Simulation summary

| Crystal | Space group | Method | Remark | Result |
|---|---|---|---|---|
| monoclinic OsBr₆Cl₂ | #14 | r2SCAN+rVV10 | - | unit cell volume (18 atoms) 515.2 Å³ |
| Tl3TaSe4 | I-43m | PET-OMat-S (machine-learned potential) | - | unit cell volume (16 atoms) 526.4 Å³; volume per atom 32.90 Å³ |
| rhombohedral dizirconium carbide (Zr₂C) | #166 | r2SCAN | doubtful: two programs disagree under PBEsol | volume of the conventional unit cell (hexagonal axes) 156.1 Å³; number of atoms in the cell 9; volume per atom 17.34 Å³ |
| ZrNbNiSi3 | Amm2 | PET-OMat-S (machine-learned potential) | - | volume of the conventional unit cell (Z = 2) 188.0 Å³ |
| monoclinic SnGeO₄ | #14 | rigid-ion Morse (force field) | - | volume of the unit cell 127.4 Å³; number of formula units Z 2; volume per atom 10.62 Å³ |
| tetragonal HfY₂Mg₃ | #123 | rMS-RPBEl | - | conventional cell volume 154.4 Å³; number of atoms in the cell 6 |
| MoBr3 | R-3c | HSE06+D3 | - | unit-cell volume (hexagonal axes, 24 atoms) 601.9 Å³; volume per atom 25.08 Å³ |
| monoclinic Al₆GaYN₈ | #12 | SCAN | - | unit cell volume 298.5 Å³; number of formula units Z 2; volume per atom 9.329 Å³ |
| monoclinic disodium octaborate (Na₂B₈O₁₃) | #14 | PET-OMATPES (a learned potential that was trained on r2SCAN), at its own relaxed structure and not DFT's | - | unit-cell volume 949.4 Å³; number of atoms in the cell 92 |
| rhombohedral Al₄GaN₂As₃ | #160 | PET-MAD-S 1.6 (machine-learned potential) | - | cell volume (hexagonal axes) 521.7 Å³; number of atoms in the cell 30; volume per atom 17.39 Å³ |
| trigonal PtMnTeO₆ | #163 | r2SCAN+U | - | unit-cell volume 213.3 Å³; number of atoms in the cell 18 |
| monoclinic HgZnMg₂Te₄ | #6 | PBEsol | - | unit-cell volume 257.9 Å³; number of formula units Z 1 |